DFT results

crystal & symmetry & method & remark & Pugh ratio (K/G) & v_l [km/s] & transverse acoustic velocity [km/s] & average sound velocity [km/s] & θ_D [K] & amorphous limit of the lattice thermal conductivity [W/(m·K)] \\
\hline
HfTiAuN & Cmcm & DFT (r2SCAN) & metallic, and in good metals electrons carry most of the heat & 2.25 & 4.96 & 2.62 & 2.93 & 359 & 0.96 \\